Calculated properties

| Crystal | Space group | Case | Theory | Result | lab value |
|---|---|---|---|---|---|
| rock-salt LiBr | Fm-3m, #225 | - | r²SCAN | highest Γ-point phonon frequency including LO-TO splitting 334 1/cm; Γ-point LO phonon wavenumber 334 1/cm | zone-centre LO phonon 325 cm⁻¹ (NaCl type, infrared reflectivity oscillator fit) |
| VSn2S2Se4 | P3m1, #156 | on the lattice of TaSn2S2Se4 | rVV10 | min. optical phonon freq. at Γ (imag. as negative) -118.3 1/cm | - |
| La2OS2 | Cmc2_1, #36 | - | r²SCAN | 5d-projected electron count per La site in the occupied bands 1.5; centre of gravity of the occupied La 5d states with respect to the top of the valence band -2.28 eV; 4f-projected electron count per La site in the occupied bands 0.2; centre of gravity of the occupied La 4f states with respect to the top of the valence band -1.18 eV; 2p-projected electron count per O site in the occupied bands 4.7; centre of gravity of the occupied O 2p states with respect to the top of the valence band -1.92 eV | - |
| La4IrIn | C2/c, #15 | - | r²SCAN | D(E_F) with spin-orbit interaction 0.74 per eV per atom | - |